Simulation summary

Compound, Symmetry, Method, Remark, Total magnetic moment [μB per formula unit]
Sc3Co2In4, P-6, r2SCAN+rVV10, the magnetic order is undecided, 0.64
Sr2MnReSi2, P-4m2, r²SCAN, another spin order may be lower, 2.93